Calculated properties

MgZrN2 (No. 141) by Boltzmann equation in r2SCAN => wave-like tunneling fraction of the lattice thermal conductivity at room temperature from the Boltzmann transport equation with r2SCAN 3.62 %, κL anisotropy (max/min) at room temperature from the r²SCAN phonon BTE 1.25, lowest principal lattice thermal conductivity at room temperature from the phonon Boltzmann equation with r2SCAN force constants 10.49 W/(m K), mean phonon Γ/ω at room temperature (r2SCAN BTE) 1.79 %, lattice thermal conductivity (κxx + κyy + κzz)/3 at room temperature in r2SCAN 12.2 W/(m K)
LaBi3 (No. 139), inner-shell 3d5/2 electrons of La atoms by HSE06 hybrid DFT => Fermi-level-referenced binding energy (BE) 827.11 eV
MnF4 (No. 109) by r2SCAN+U => incompressibility 51 GPa
BaBi2O6 (No. 162), at 300 K by r2SCAN meta-GGA => κ_lat (a axis) 5.0 W/(m K), lattice contribution to the b-axis thermal conductivity 5.0 W/(m K), phonon thermal conductivity parallel to c 2.6 W/(m K)